Simulation summary

2H-AgFeO2 (P63/mmc), at 300 K
functional: r2SCAN+U
frequency below which heat is carried in 100 nm grains (50%): 118 cm-1
frequency below which heat is carried in 100 nm grains (90%): 273 cm-1